Computed values

ScRuSi [#189], interchange of one Ru atom and one Sc atom, charge: 0 / r²SCAN / formation energy of a pair of neighbouring anti-site defects: 3.14 eV
MgRuIrSn [#216], antimony dopant on a tin site, 25% Sb substitution / LDA / density of states within about 0.4 eV of the Fermi energy: 0.309 states/eV per atom